Calculated properties

| formula | symmetry | functional | magnetic anisotropy energy density [MJ/m³] | MAE [meV per magnetic atom] |
|---|---|---|---|---|
| Cs2Mn3S4 | Ibam, No. 72 | r2SCAN + SOC | 0.16 | 0.078 |